Computed values

CdSb2 (space group Pna21) by PET-OMAD-S (machine-learned potential) => volume of the conventional unit cell (Z = 4) 421.5 Å³, volume per atom 35.12 Å³